Simulation summary

Compound	Symmetry	Theory	Result
HfZrC2	P4/mmm	DFT-PBEsol	unit-cell volume 49.88 Å³; number of formula units Z 1
La4AlIn3Se8	Cm	PET-OMat-S (machine-learned potential)	cell volume V 850.1 Å³; number of atoms in the cell 32
YCoGe2	Cmcm	DFT-r2SCAN	unit cell volume 280.2 Å³; number of atoms in the cell 16; volume per atom 17.51 Å³
SrCa(O2)2	C2/m	DFT-r2SCAN	conventional cell volume 167.3 Å³; number of atoms in the cell 12
Pt2GeSi	P21/m	DFT-PBE	unit cell volume 129.9 Å³; number of formula units Z 2
In2GaAlAsSb3	Cm	DFT-HSE06	unit cell volume 483.9 Å³; number of atoms in the cell 16; volume per atom 30.24 Å³
Mg4TeSe3	R3m	r2SCAN+rVV10	unit-cell volume (hexagonal axes, 24 atoms) 666.2 Å³
Al4PAs2Sb	Pmm2	GFN1-xTB (tight binding)	unit cell volume 178.6 Å³; number of atoms in the cell 8
Nowotny–Juza lithium zinc phosphide	-	LAK	unit-cell volume (12 atoms) 191.6 Å³; volume per atom 15.97 Å³
Ba2TiPbO6	Amm2	DFT-PBE	unit cell volume 302.6 Å³; number of formula units Z 2
NaBiO2	P4mm	DFT-PBE	volume of the conventional unit cell (Z = 1) 67.51 Å³
FeRhPtNi	Pmmm	DFT-r2SCAN	volume of the unit cell 52.68 Å³; number of formula units Z 1
HgSCl	P21/m	PET-OMat-S+D3(BJ) (machine-learned potential)	cell volume V (Z = 2) 151.3 Å³
BiInS2	R-3m	optB86b-vdW	volume of the conventional unit cell (hexagonal axes, Z = 3) 310.6 Å³
NiCoF6	P21/c	r2SCAN+U	conventional cell volume 179.2 Å³; number of formula units Z 2
Y2TaNbO8	C2	r2SCAN+D3(BJ)-ATM	conventional cell volume (24 atoms) 292.7 Å³
Cu2BiBSe4	Ama2	DFT-r2SCAN	cell volume V 706.1 Å³; number of formula units Z 4
Ca2Al2Te5	P-3m1	r2SCAN+D3(BJ)	unit cell volume 293.9 Å³; number of formula units Z 1
Be4As2Te	I-4m2	r2SCAN+rVV10	volume of the unit cell 234.5 Å³; number of formula units Z 2
MnVO3	Cc	DFT-r2SCAN	cell volume V 203.6 Å³; number of formula units Z 4
Pt3Sn	P63/mmc	DFT-r2SCAN	unit cell volume (8 atoms) 130.8 Å³
platinum (Pt)	-	PBEsol, at 300 K with vibrations, on the crystal relaxed again in that	unit-cell volume (4 atoms) 60.64 Å³
CaNi2Si2	I4/mmm	DFT-r2SCAN	unit cell volume 151.1 Å³; number of formula units Z 2
Sc4AlN5	Cmc21	DFT-r2SCAN	unit cell volume (160 atoms) 1773 Å³
Ba2IrO6	Fm-3m	DFT-PBEsol	volume of the unit cell 527.3 Å³; number of atoms in the cell 36; volume per atom 14.65 Å³
ZrW3N4	Pm-3m	DFT-r2SCAN	unit cell volume (8 atoms) 84.50 Å³
cubic ZrO2	Fm-3m	DFT-PBE	cell volume V 133.8 Å³; number of atoms in the cell 12
Ta2Pt	P4/nmm	DFT-r2SCAN	unit cell volume 102.9 Å³; number of atoms in the cell 6
Ta3O7F	P2/c	r2SCAN+rVV10	unit-cell volume 263.8 Å³; number of formula units Z 2; volume per atom 11.99 Å³
CrVSCl3	C2/c	r2SCAN+U+rVV10	unit cell volume (24 atoms) 465.4 Å³
Co3Pd	C2/m	DFT-PBEsol	unit cell volume (16 atoms) 185.0 Å³
TiRuP2O8	Amm2	DFT-r2SCAN	unit cell volume (24 atoms) 365.0 Å³